Simulation summary

With HSE06+BSE, we obtain for SrO₂ (space group Pna2₁) (in the CaO₂ lattice) a binding energy E_bind of the lowest momentum-direct exciton of 2.677 eV, an energy of the first bright exciton of 4.887 eV and an index of refraction at 589 nm (excitons included) of 1.901.